Computed values

## Y₄SbTe₂Se in P2/m, monoclinic
r2SCAN+rVV10 results
CIE L*: 55
color coordinate a*: 2
CIE 1976 b* coordinate: -4
CIELAB chroma: 4

## Ti₃VIn₂ in P3̄m1, trigonal
DFT (r2SCAN) results
CIE L*: 77
color coordinate a*: 0.00
CIE 1976 b* coordinate: 0.00
CIELAB chroma: 0.00

## Ti₅Al₁₁ in P4mm, tetragonal
DFT (r2SCAN) results
CIE L*: 79
color coordinate a*: 0.00
CIE 1976 b* coordinate: 1
CIELAB chroma: 1

## La₃Ag₂Au₄ in C2/m, monoclinic
DFT (r2SCAN) results
CIE L*: 79
color coordinate a*: 2
CIE 1976 b* coordinate: 8
CIELAB chroma: 9

## Rh₃PdSb₂ in Pmc2₁, orthorhombic
DFT (r2SCAN) results
CIE L*: 77
color coordinate a*: 0.00
CIE 1976 b* coordinate: 3
CIELAB chroma: 3

## Mg₈RuPt₂ in Immm, orthorhombic
DFT (r2SCAN) results
CIE L*: 81
color coordinate a*: -3
CIE 1976 b* coordinate: 3
CIELAB chroma: 4

## La₅RhZn₄ in P4/mmm, tetragonal
DFT (r2SCAN) results
CIE L*: 81
color coordinate a*: -5
CIE 1976 b* coordinate: 0.00
CIELAB chroma: 5

## NbRuAs in P6̄2m, hexagonal
DFT (r2SCAN) results
CIE L*: 80
color coordinate a*: 0.00
CIE 1976 b* coordinate: 3
CIELAB chroma: 3

## HgSnSe in Cmcm, orthorhombic
r2SCAN+rVV10 results
CIE L*: 77
color coordinate a*: 0.00
CIE 1976 b* coordinate: -3
CIELAB chroma: 3

## Nb₆MoZn in I4/mmm, tetragonal
DFT (r2SCAN) results
CIE L*: 84
color coordinate a*: 4
CIE 1976 b* coordinate: 5
CIELAB chroma: 7

## Au₂PdAl in Cmcm, orthorhombic
DFT (r2SCAN) results
CIE L*: 82
color coordinate a*: 1
CIE 1976 b* coordinate: 7
CIELAB chroma: 7

## TiRh₆Al in P4/mmm, tetragonal
DFT (r2SCAN) results
CIE L*: 86
color coordinate a*: 1
CIE 1976 b* coordinate: 2
CIELAB chroma: 3

## BaAg₂Al₂ in I4/mmm, tetragonal
DFT (r2SCAN) results
CIE L*: 86
color coordinate a*: -1
CIE 1976 b* coordinate: 11
CIELAB chroma: 11

## Sc₃MgHf₂ in P4/mmm, tetragonal
DFT (r2SCAN) results
CIE L*: 79
color coordinate a*: -2
CIE 1976 b* coordinate: 5
CIELAB chroma: 6

## Pd₃Au₄Zn in C2/m, monoclinic
DFT (r2SCAN) results
CIE L*: 84
color coordinate a*: 0.00
CIE 1976 b* coordinate: 7
CIELAB chroma: 7

## SmAgAs₂ in P4/nmm, tetragonal
DFT (r2SCAN) results
CIE L*: 72
color coordinate a*: 1
CIE 1976 b* coordinate: 6
CIELAB chroma: 6

## WNi₂Pt₆ in C2/m, monoclinic
DFT (r2SCAN) results
CIE L*: 86
color coordinate a*: 0.00
CIE 1976 b* coordinate: 2
CIELAB chroma: 2

## Fe₃Pt₂ in I4/mmm, tetragonal
DFT (r2SCAN) results
CIE L*: 82
color coordinate a*: -2
CIE 1976 b* coordinate: 1
CIELAB chroma: 3

## SrIr₂Ga₅ in Immm, orthorhombic
DFT (r2SCAN) results
CIE L*: 79
color coordinate a*: -1
CIE 1976 b* coordinate: -1
CIELAB chroma: 1

## Ba₃ZnIn₂ in Cmmm, orthorhombic
DFT (r2SCAN) results
CIE L*: 84
color coordinate a*: -2
CIE 1976 b* coordinate: 1
CIELAB chroma: 2

## Ni₃Cu in R3̄m, rhombohedral
DFT (r2SCAN) results
CIE L*: 84
color coordinate a*: 1
CIE 1976 b* coordinate: 5
CIELAB chroma: 6

## LaPtBN in P4/nmm, tetragonal
DFT (r2SCAN) results
CIE L*: 58
color coordinate a*: 4
CIE 1976 b* coordinate: -5
CIELAB chroma: 7

## Nb₃In in P4/mmm, tetragonal
DFT (r2SCAN) results
CIE L*: 82
color coordinate a*: -1
CIE 1976 b* coordinate: 6
CIELAB chroma: 6

## Zr₂GaGe₃ in Amm2, orthorhombic
DFT (r2SCAN) results
CIE L*: 78
color coordinate a*: 0.00
CIE 1976 b* coordinate: 0.00
CIELAB chroma: 0.00

## Ir₂InGa₂ in I4/mmm, tetragonal
DFT (r2SCAN) results
CIE L*: 75
color coordinate a*: 3
CIE 1976 b* coordinate: 1
CIELAB chroma: 3

## Sr2In4Ga3Al in P-4m2
DFT (r2SCAN) results
CIE L*: 82
color coordinate a*: 0.00
CIE 1976 b* coordinate: -3
CIELAB chroma: 3

## LaNiSb in P-6m2
DFT (r2SCAN) results
CIE L*: 69
color coordinate a*: -1
CIE 1976 b* coordinate: 5
CIELAB chroma: 6

## Ca₂Zn₅Ge in Cmcm, orthorhombic
DFT (r2SCAN) results
CIE L*: 80
color coordinate a*: -3
CIE 1976 b* coordinate: 2
CIELAB chroma: 4

## NiGaSn in F4̄3m, cubic
DFT (r2SCAN) results
CIE L*: 80
color coordinate a*: -8
CIE 1976 b* coordinate: -11
CIELAB chroma: 13

## Sc3IrGa3Ge2 in P-62m
DFT (r2SCAN) results
CIE L*: 76
color coordinate a*: 1
CIE 1976 b* coordinate: -2
CIELAB chroma: 2

## Pt9AuAl2 in P4/mmm
DFT (r2SCAN) results
CIE L*: 85
color coordinate a*: -3
CIE 1976 b* coordinate: 3
CIELAB chroma: 4

## BaLa₂Ni₄Ga₂ in C2/m, monoclinic
DFT (r2SCAN) results
CIE L*: 77
color coordinate a*: 1
CIE 1976 b* coordinate: 0.00
CIELAB chroma: 1